Calculated properties

C10H24Br3HgN (P-1)
functional: r²SCAN+rVV10
unit cell volume: 789.4 Å³
number of formula units Z: 2

tellurium trioxide (Pnna)
functional: r2SCAN
unit cell volume: 206.0 Å³
number of atoms in the cell: 16
volume per atom: 12.87 Å³

Hf6CN3 (Pm)
functional: PET-OMAD-S (machine-learned potential)
cell volume V: 138.0 Å³
number of atoms in the cell: 10

Ti-Ta-Nb-Al compound Ti4TaNb2Al9 (Pmmm)
functional: PBE
conventional cell volume: 261.8 Å³
number of formula units Z: 1